First-principles data

| formula | space group | system | method | result |
|---|---|---|---|---|
| tetragonal Br4 Cr1 Fr2 | I4/mmm, no. 139 | - | r2SCAN+U+rVV10 | formation energy relative to the convex hull 17 meV atom⁻¹; Fermi-level density of states 0.10 per eV per atom; bare linear specific-heat coefficient γb 1.68 mJ/(mol K²); volumetric mass density 5.27 g cm⁻³; heat of formation with spin-orbit effects included -1.575 eV per atom |
| trigonal Fe3 Mn2 V4 | P-3m1, no. 164 | - | r2SCAN | formation energy relative to the convex hull 40 meV atom⁻¹; cohesive energy 4.47 eV per atom; Fermi-level density of states 0.46 per eV per atom; bare linear specific-heat coefficient γb 9.90 mJ/(mol K²); volumetric mass density 6.89 g cm⁻³ |
| orthorhombic O1 Sc4 | Cmce, no. 64 | - | r2SCAN | 50 K vibrational entropy 7.0 J/(mol K); 100 K vibrational entropy 34.0 J/(mol K); 200 K vibrational entropy 91.5 J/(mol K); 298 K vibrational entropy 134.0 J/(mol K); 600 K vibrational entropy 216.5 J/(mol K); 1000 K vibrational entropy 279.0 J/(mol K) |
| tetragonal Fe1 Hf2 Pd9 | P4/mmm, no. 123 | - | r2SCAN | formation energy relative to the convex hull 0.0 meV atom⁻¹; cohesive energy 5.17 eV per atom; Fermi-level density of states 0.15 per eV per atom; bare linear specific-heat coefficient γb 4.2 mJ/(mol K²); volumetric mass density 12.36 g cm⁻³; heat of formation with spin-orbit effects included -0.647 eV per atom |
| monoclinic Ti3 Zn7 | C2/m, no. 12 | - | r2SCAN | formation energy relative to the convex hull 70 meV atom⁻¹; cohesive energy 2.63 eV per atom; Fermi-level density of states 0.44 per eV per atom; bare linear specific-heat coefficient γb 10.3 mJ/(mol K²); volumetric mass density 6.79 g cm⁻³ |
| Heusler TiCo₂Ga | - | (001) plane strained biaxially by +4.5% | PBEsol+DMFT | γel 16.900 mJ/(mol K²) |
| tetragonal N2 Ti1 Zn1 | I-42d, no. 122 | - | r2SCAN | 50 K vibrational entropy 3.6 J/(mol K); 100 K vibrational entropy 16.4 J/(mol K); 200 K vibrational entropy 45.2 J/(mol K); 298 K vibrational entropy 71.2 J/(mol K); 600 K vibrational entropy 129.2 J/(mol K); 1000 K vibrational entropy 177.6 J/(mol K) |
| Zr4VC3N2 | R-3m | - | PBEsol+DMFT | γel 7.07 mJ/(mol K²) |
| Pd8TeSe | C2 | - | PBEsol+DMFT | γel 15.77 mJ/(mol K²) |
| cubic Co4 Mn3 Ti1 | Im-3m, no. 229 | - | r2SCAN | formation energy relative to the convex hull 6 meV atom⁻¹; cohesive energy 4.44 eV per atom; Fermi-level density of states 0.48 per eV per atom; bare linear specific-heat coefficient γb 9.04 mJ/(mol K²); volumetric mass density 7.77 g cm⁻³ |
| Rb2ZrF6 | P-3m1 | - | r2SCAN | 50 K vibrational entropy 47.7 J/(mol K); 100 K vibrational entropy 122.4 J/(mol K); 200 K vibrational entropy 230.4 J/(mol K); 298 K vibrational entropy 306.0 J/(mol K); 600 K vibrational entropy 452.7 J/(mol K); 1000 K vibrational entropy 565.2 J/(mol K) |
| CaCuNiP2 | I-4m2 | - | PBEsol+DMFT | γel 3.500 mJ/(mol K²) |